Simulation summary

Within optB86b-vdW, Ge2Si [I4_1/amd, #141] (+3% biaxial strain in the (001) plane, other dimensions held) (remark: doubtful: the gap is so narrow that the bands may be crossed or inverted) is found to have a theoretical electronic band gap of 0.06 eV.